First-principles data

- BaAsF (space group Cmcm): SG4 volume per atom 23.1 Å^3/atom
- junction between gallium arsenide and AlAs1−xPx (x = 0.125) on GaAs(110): HSE06 + SOC barrier height for electrons going from GaAs to AlAs0.875P0.125 0.047 eV, barrier height for holes going from GaAs to AlAs0.875P0.125 0.635 eV, calculated energy gap of GaAs 1.304 eV, calculated energy gap of AlAs0.875P0.125 1.987 eV
- MoNi2Pt (space group Pnma): DFT-r2SCAN electronic density of states N(E_F) with SO coupling 0.75 per eV per atom
- triclinic NbSeO5 (space group P1), Ta-for-Nb substitution (6-fold site), 1-in-4 replacement: rev-vdW-DF2 (remark: doubtful: it includes the strain energy of another functional's geometry) energy of substitution -1.12 eV